With r2SCAN meta-GGA, we obtain for CuCaAlSe3 (space group Cm) a unit cell volume of 305.6 Å³ and a number of formula units Z of 2. Calculations on Bi12DyFe4 (space group Immm, no. 71) with GGA-PBE yield a volume of the conventional unit cell of 903.4 Å³, a number of atoms in the cell of 34 and a volume per atom of 26.57 Å³.